With PBE0, we obtain for Mg on Zn's site next to a vacancy of In in InGaZnO4 (P2/m) (an ordered alloy) (remark: Mg_Zn–v_In(-2) can rearrange into a lower defect; Mg_Zn–v_In(-3) can rearrange into a lower defect; Mg_Zn–v_In can rearrange into a lower defect) a (−2/−3) charge transition level above the VBM of 1.91 eV.